{"compound": "MnNb15O11", "space_group": "P4/mmm", "method": "r2SCAN", "ρ_calc [g/cc]": 7.35, "energy relative to competing phases [meV/atom]": 73, "energy of cohesion [eV per atom]": 6.59, "DOS at the Fermi level [per eV per atom]": 0.43}
{"compound": "amorphous FeCoTa (atomic ratio Fe:Co:Ta = 57:30:13)", "method": "r2SCAN", "remark": "a learned potential made the glass; some cells are partly ordered", "density d [g/cc]": 9.73}